[r2SCAN+rVV10] orthorhombic Ca₅Sb₃ (remark: the magnetic order is undecided): total magnetic moment = 1.00 μB per formula unit
[r2SCAN+rVV10] KAgHg(CN)₃ in C2/m: total magnetic moment = 0.00 μB per formula unit
[DFT (r2SCAN)] Ba₄N₂HBr in R-3m: total magnetic moment = 0.00 μB per formula unit
[r2SCAN+rVV10] Cs2WS4 in P3m1: total magnetic moment = 0.00 μB per formula unit
[DFT (r2SCAN)] Ag₃NbO₄ in P2/c: total magnetic moment = 0.00 μB per formula unit
[DFT (r2SCAN)] Tc₂FeSi in Fm-3m: total magnetic moment = 0.00 μB per formula unit
[optPBE-vdW] CrAuTe₄ in P2/m (remark: not the ground state): total magnetic moment = 2.91 μB per formula unit
[r2SCAN+rVV10] BaSr₃Ag₄Bi₄ in P-3m1: total magnetic moment = 0.00 μB per formula unit
[DFT (r2SCAN)] Mn₃RhAl₄ in P4/mmm: total magnetic moment = 8.93 μB per formula unit
[r2SCAN+rVV10] NaAg₄S₂I in Cm: total magnetic moment = 0.00 μB per formula unit
[DFT (r2SCAN)] Ta₂Co₃Ir₃ in Pmmm: total magnetic moment = 0.00 μB per formula unit
[DFT-PBEsol] MnCo₂Tl₃ in P4/mmm (remark: another spin order may be lower): total magnetic moment = 4.72 μB per formula unit
[r2SCAN+rVV10] Ga₂HfS₄ in P-3m1: total magnetic moment = 0.00 μB per formula unit
[vdW-DF-cx] HoIr in Pm-3m (remark: 4f moments left out): total magnetic moment = 0.00 μB per formula unit
[DFT-PBE] ScRh₂Si in Pnma: total magnetic moment = 0.00 μB per formula unit
[DFT (r2SCAN)] CaCu₃Co₄O₁₂ in Im-3 (remark: the magnetic order is undecided): total magnetic moment = 1.0 μB per formula unit
[DFT (r2SCAN)] BaMg₁₅Se₁₆ in I-43m: total magnetic moment = 0.00 μB per formula unit
[DFT-PBE] Ni₄Al₃Si in R3: total magnetic moment = 0.00 μB per formula unit
[DFT-PBEsol] Zr4V5 in I4/mmm: total magnetic moment = 0.31 μB per formula unit
[DFT (r2SCAN)] YTiPt6 in P4/mmm: total magnetic moment = 0.00 μB per formula unit
[DFT (r2SCAN)] Ca₅LaCoGe₅ in P2₁/m: total magnetic moment = 0.00 μB per formula unit
[r2SCAN+rVV10] MnCu₅ in Amm2 (remark: not the ground state): total magnetic moment = 4.2 μB per formula unit
[DFT-PBEsol] Pd₈InB in P3m1: total magnetic moment = 0.00 μB per formula unit
[DFT (r2SCAN)] Ba2Bi2O5 in P21/c: total magnetic moment = 0.00 μB per formula unit